Calculated properties

r2SCAN+rVV10 predicts that Cu2CrTe4 in I-42m has a basal spacing of the crystal of 5.81 angstrom and a distance of closest approach between atoms of different layers of 3.79 angstrom.
r2SCAN+U+rVV10 gives Mn(AsF6)2 in P-1 a basal spacing of the crystal of 7.96 angstrom and a distance of closest approach between atoms of different layers of 2.84 angstrom.
r2SCAN+rVV10 gives Ba2PtGe in R3m a basal spacing of the crystal of 8.83 angstrom and a distance of closest approach between atoms of different layers of 5.31 angstrom.
r2SCAN+rVV10 gives AuMo6Te6 in C2/m a basal spacing of the crystal of 7.90 angstrom and a distance of closest approach between atoms of different layers of 3.71 angstrom.